DFT results

We ran r²SCAN+rVV10 on Sn2P2S6 (R-3) and found that its principal EFG component Vzz at the Sn site is 0.23 ×10²¹ V/m², its ηQ(Sn) is 0.00, its principal EFG component Vzz at the P site is -0.66 ×10²¹ V/m², its ηQ(P) is 0.00, its principal EFG component Vzz at the S site is 16.5 ×10²¹ V/m² and its ηQ(S) is 0.14.
We ran r²SCAN on PdCu4Au3 (Pmma) and found that its Re εr at 633 nm wavelength is -11 and its imaginary part of the dielectric function at 633 nm is 13.